r²SCAN run on Y4Zn4AlPb (P4/m) finished: volume of the conventional unit cell (Z = 1) = 223.9 Å³
GGA-PBEsol run on SnPbGe2Bi4Te10 (P1) finished: volume of the conventional unit cell = 588.2 Å³, number of formula units Z = 1, volume per atom = 32.68 Å³
PET-MAD-S 1.6 (machine-learned potential) run on SrCd2As2 (R-3m) finished: volume of the conventional unit cell (hexagonal axes, 15 atoms) = 415.2 Å³
PET-OMAD-S+D3(BJ) (machine-learned potential) run on RbLiZnSe2 (I-4m2) finished: volume of the conventional unit cell (10 atoms) = 219.8 Å³
r²SCAN run on Ni8Pd4Te5 (I4/m) finished: volume of the conventional unit cell (34 atoms) = 531.4 Å³
PET-OMAD-S+D3(BJ) (machine-learned potential) run on ordered In0.5Ga0.5P (Aem2) finished: volume of the conventional unit cell = 703.2 Å³, number of atoms in the cell = 32
GGA-PBE run on Ge2Sb2Se2TeS2 (Cm) finished: volume of the conventional unit cell (Z = 2) = 500.7 Å³
vdW-DF2 run on InGeTe2 (R-3m) finished: volume of the conventional unit cell (hexagonal axes, 12 atoms) = 401.4 Å³
GGA-PBEsol run on CaSrSn2O6 (Amm2) finished: volume of the conventional unit cell (20 atoms) = 266.9 Å³
HSE run on Sc2GeSe (C2/m) finished: volume of the conventional unit cell = 166.9 Å³, number of formula units Z = 2, volume per atom = 20.87 Å³
r²SCAN run on La2SnSe (I41/amd) finished: volume of the conventional unit cell (Z = 4) = 518.7 Å³
r²SCAN run on CsCdIrCl6 (P312) finished: volume of the conventional unit cell = 287.9 Å³, number of formula units Z = 1